compound & symmetry & theory & result \\
\hline
ClGaO & Pmmn & r2SCAN+rVV10 & density 4.23 g/cm³; cohesive energy 4.19 eV/atom \\
Lu$_2$Pd & I4/mmm & r2SCAN meta-GGA & density 10.68 g/cm³; energy above competing phases 80 meV/atom; cohesive energy 4.83 eV/atom; states at Fermi level 0.77 per eV per atom \\